Computed values

Formula  Symmetry  Theory  Remark  Largest atomic moment [μB]  Magnetisation [T]  Size of the spin polarisation at Fermi level [%]  Lead of parallel spins over the best other order [meV per magnetic atom]
Nb2MnS4  No. 5  r²SCAN+rVV10  -  3.94  0.31  52  27
Pd2GdO4  No. 88  DFT-r2SCAN  the magnetic order is undecided  6.88  0.00  0.0  -1